Simulation summary

Formula  Space group  Theory  Result
TiF$_4$  P2$_1$/c  r²SCAN+rVV10  mean Bader charge (Ti) 2.52 e; mean Bader charge (F) -0.63 e
Sc$_2$CoGe$_3$  Cm  r2SCAN  mean Bader charge (Sc) 1.51 e; mean Bader charge (Co) -0.73 e; mean Bader charge (Ge) -0.76 e
CoCu  P$\bar{3}$m1  r2SCAN  mean Bader charge (Co) 0.02 e; mean Bader charge (Cu) -0.02 e
C$_5$H$_5$BBrF$_4$N  C2/c  r²SCAN+rVV10  mean Bader charge (C) 0.22 e; mean Bader charge (H) 0.23 e; mean Bader charge (B) 2.52 e; mean Bader charge (N) -1.34 e; mean Bader charge (Br) 0.01 e; mean Bader charge (F) -0.87 e
YRhSb  P$\bar{6}$2m  r2SCAN  mean Bader charge (Y) 1.70 e; mean Bader charge (Rh) -1.24 e; mean Bader charge (Sb) -0.46 e
Sc8Si3AsTe4  R-3m  r2SCAN  mean Bader charge (Sc) 1.60 e; mean Bader charge (Si) -1.95 e; mean Bader charge (As) -1.79 e; mean Bader charge (Te) -1.30 e
NaYSi$_2$O$_6$  P2$_1$/c  r2SCAN  mean Bader charge (Na) 0.90 e; mean Bader charge (Y) 2.33 e; mean Bader charge (Si) 3.32 e; mean Bader charge (O) -1.65 e
LaRhGa$_2$  Cmcm  r2SCAN  mean Bader charge (La) 1.42 e; mean Bader charge (Rh) -1.20 e; mean Bader charge (Ga) -0.11 e
Sc2Mg2Hf3  Cmmm  r2SCAN  mean Bader charge (Sc) 1.01 e; mean Bader charge (Mg) -0.35 e; mean Bader charge (Hf) -0.44 e
K$_4$O(NO$_2$)$_2$  Ccce  r2SCAN  mean Bader charge (K) 0.83 e; mean Bader charge (N) 0.44 e; mean Bader charge (O) -0.84 e
Ca$_6$Rh$_2$N  P2$_1$/c  r2SCAN  mean Bader charge (Ca) 1.24 e; mean Bader charge (Rh) -2.71 e; mean Bader charge (N) -2.01 e
Sr2Pd3CuSi4  P-4m2  r2SCAN  mean Bader charge (Sr) 1.38 e; mean Bader charge (Pd) -1.03 e; mean Bader charge (Cu) -0.22 e; mean Bader charge (Si) 0.14 e
W$_2$RhIr$_5$  Amm2  r2SCAN  mean Bader charge (W) 1.31 e; mean Bader charge (Rh) -0.22 e; mean Bader charge (Ir) -0.48 e
AgB3O5  Pna21  r2SCAN  mean Bader charge (Ag) 0.70 e; mean Bader charge (B) 2.44 e; mean Bader charge (O) -1.60 e
Rb$_2$Pb$_2$(CO$_3$)$_3$  I2$_1$3  r2SCAN  mean Bader charge (Rb) 0.89 e; mean Bader charge (Pb) 1.52 e; mean Bader charge (C) 2.31 e; mean Bader charge (O) -1.31 e
NdIrIn$_2$  Cmcm  r2SCAN  mean Bader charge (Nd) 1.51 e; mean Bader charge (Ir) -1.64 e; mean Bader charge (In) 0.07 e
RbTl$_2$AuO$_2$  Pnnm  r²SCAN+rVV10  mean Bader charge (Rb) 0.82 e; mean Bader charge (Tl) 0.57 e; mean Bader charge (Au) 0.25 e; mean Bader charge (O) -1.11 e
Ca$_3$Au$_4$Zn$_2$Sn$_2$  P$\bar{3}$m1  r2SCAN  mean Bader charge (Ca) 1.43 e; mean Bader charge (Au) -1.27 e; mean Bader charge (Zn) -0.04 e; mean Bader charge (Sn) 0.44 e
CH$_8$CuN$_2$O$_5$P$_2$  C2/c  r²SCAN+rVV10  mean Bader charge (N) -1.32 e; mean Bader charge (H) -0.04 e; mean Bader charge (Cu) 1.32 e; mean Bader charge (C) 2.01 e; mean Bader charge (P) 3.42 e; mean Bader charge (O) -1.44 e
Y$_2$Sn  P$\bar{6}$2m  r2SCAN  mean Bader charge (Y) 1.28 e; mean Bader charge (Sn) -2.56 e
NaY(CO3)2  C2/c  r2SCAN  mean Bader charge (Na) 0.91 e; mean Bader charge (Y) 2.34 e; mean Bader charge (C) 2.38 e; mean Bader charge (O) -1.34 e
W2CoRh5  Amm2  r2SCAN  mean Bader charge (W) 1.06 e; mean Bader charge (Co) 0.13 e; mean Bader charge (Rh) -0.45 e
C$_8$H$_{24}$La$_2$O$_{20}$P$_4$  P$\bar{1}$  r²SCAN+rVV10  mean Bader charge (La) 2.33 e; mean Bader charge (H) 0.50 e; mean Bader charge (C) -0.35 e; mean Bader charge (P) 3.65 e; mean Bader charge (O) -1.42 e
RbPaSe$_2$S  P4/mmm  r²SCAN+rVV10  mean Bader charge (Rb) 0.85 e; mean Bader charge (Pa) 2.23 e; mean Bader charge (Se) -1.01 e; mean Bader charge (S) -1.06 e
Rb$_2$PbInCl$_5$  Cmc2$_1$  r²SCAN+rVV10  mean Bader charge (Rb) 0.87 e; mean Bader charge (Pb) 1.31 e; mean Bader charge (In) 0.73 e; mean Bader charge (Cl) -0.76 e
Ba4Sr4Ca3  C2/m  r2SCAN  mean Bader charge (Ba) 0.40 e; mean Bader charge (Sr) 0.11 e; mean Bader charge (Ca) -0.69 e
MgAg$_9$Zn$_2$  P4/mmm  r2SCAN  mean Bader charge (Mg) 1.57 e; mean Bader charge (Ag) -0.24 e; mean Bader charge (Zn) 0.32 e
AgGaCr$_4$Se$_8$  F$\bar{4}$3m  r2SCAN  mean Bader charge (Ag) 0.35 e; mean Bader charge (Ga) 1.09 e; mean Bader charge (Cr) 1.26 e; mean Bader charge (Se) -0.81 e
NpSbTe  P4/nmm  r²SCAN+rVV10  mean Bader charge (Np) 1.55 e; mean Bader charge (Sb) -0.49 e; mean Bader charge (Te) -1.06 e
Cs$_2$CO$_3$  Pnma  r2SCAN  mean Bader charge (Cs) 0.88 e; mean Bader charge (C) 2.29 e; mean Bader charge (O) -1.35 e
YMgCu$_2$Si$_2$  P$\bar{3}$m1  r2SCAN  mean Bader charge (Y) 1.68 e; mean Bader charge (Mg) 1.63 e; mean Bader charge (Cu) -0.66 e; mean Bader charge (Si) -1.00 e
Ir2PdAl3  P4/mmm  r2SCAN  mean Bader charge (Ir) -2.45 e; mean Bader charge (Pd) -1.56 e; mean Bader charge (Al) 2.15 e